Simulation summary

Within r2SCAN with HSE06 band edges, a germanium-on-tellurium antisite defect in GeO6Te2 (space group #14) (remark: further charges may be stable) is found to have a spectral width of the emission at T = 300 K (h⁺ capture, initial q = -1) of 0.69 eV.

An indium-on-germanium antisite defect in GeIn2S4 (space group #62) was studied in r2SCAN with HSE06 band edges, where its spectral width of the emission at T = 300 K (h⁺ capture, initial q = -1) equals 0.33 eV.

N on Se's site in α-GeSe (space group Pnma) was studied in hybrid DFT (HSE06), where its emission linewidth at 300 K for electron capture by the 0 charge state equals 0.34 eV.

Eu on Y's site in Y2Mo3O12 (space group P-421m) was studied in r2SCAN with HSE06 band edges, where its spectral width of the emission at T = 300 K (h⁺ capture, initial q = -1) equals 0.50 eV.

Within r2SCAN with HSE06 band edges, a substitutional fluorine impurity at the oxygen site in Mg3O6W (space group #148) (18f site, fractional coordinates 0.02, 0.2, 0.4) (remark: further charges may be stable) is found to have a spectral width of the emission at T = 300 K (h⁺ capture, initial q = 0) of 0.74 eV.

Within r2SCAN with HSE06 band edges, a substitutional germanium impurity at the phosphorus site in Ag2Cd3P10 (space group #160) (crystallographic site 3a located at 0, 0, 0.53) is found to have an emission linewidth at 300 K for electron capture by the 0 charge state of 0.23 eV.

Within r2SCAN with HSE06 band edges, a substitutional fluorine impurity at the oxygen site in O4Rb2W (space group #12) (Wyckoff 4i, at 0.41 0 0.65 in direct coordinates) is found to have a spectral width of the emission at T = 300 K (h⁺ capture, initial q = 0) of 0.77 eV.

Within r2SCAN+rVV10 with HSE06 band edges, a sulfur interstitial in GePdS3 (space group #12) (remark: further charges may be stable) is found to have an emission linewidth at 300 K for electron capture by the +2 charge state of 0.36 eV.

Within r2SCAN with HSE06 band edges, a substitutional niobium impurity at the titanium site in N6Sr5Ti2 (space group #15) (remark: further charges may be stable) is found to have a spectral width of the emission at T = 300 K (h⁺ capture, initial q = 0) of 0.46 eV.

A gallium-on-strontium antisite defect in Ga2O4Sr (space group #4) (crystallographic site 2a located at 0.2, 0, 0.04) was studied in r2SCAN with HSE06 band edges, where its spectral width of the emission at T = 300 K (h⁺ capture, initial q = 0) equals 0.76 eV.

A substitutional iridium impurity at the silicon site in beta-N4Si3 was studied in r2SCAN with HSE06 band edges, where its spectral width of the emission at T = 300 K (h⁺ capture, initial q = -1) equals 0.63 eV.

Within r2SCAN with HSE06 band edges, Cu on Mg's site in MgS (space group F-43m) is found to have an emission linewidth at 300 K for electron capture by the 0 charge state of 0.36 eV.

Within r2SCAN+rVV10 with HSE06 band edges, a substitutional lanthanum impurity at the barium site in Ba2S4Ti (space group #11) (Wyckoff 2e, x = 0.21, y = 0.25, z = 0.04) (remark: further charges may be stable) is found to have a spectral width of the emission at T = 300 K (h⁺ capture, initial q = 0) of 0.39 eV.

Within r2SCAN with HSE06 band edges, a vacant ruthenium site in PRuSe (space group #14) (remark: further charges may be stable) is found to have an emission linewidth at 300 K for electron capture by the +1 charge state of 0.18 eV.

Within r2SCAN+rVV10 with HSE06 band edges, a substitutional nitrogen impurity at the sulfur site in 4H-S2Sn (space group #186) (Wyck. 2b, frac. coords. 1/3 2/3 0.38) is found to have a spectral width of the emission at T = 300 K (h⁺ capture, initial q = -1) of 0.42 eV.

A substitutional tungsten impurity at the niobium site in cation-ordered rock-salt Li3NbO4 was studied in DD-RSH-CAM, where its spectral width of the emission at T = 300 K (h⁺ capture, initial q = 0) equals 0.83 eV.